DFT results

When CsCeTe4 (space group P4/nbm) is calculated with r2SCAN+rVV10 shifted to the HSE06 gap, the theoretical absorption onset energy minus bandgap is 0.78 eV, the direct-transition absorption onset at α = 10 × 10⁴ cm⁻¹ is 1.82 eV, the α_dir(589 nm) is 1.7 per μm and the photovoltaic efficiency limit of a 0.5 μm film from direct optical transitions is 12.3 %. We ran HSE06 on rhombohedral Al₄Si₄C₇ (space group R3̄m, no. 166) and found that its formation energy from the elements is -0.2 eV atom⁻¹.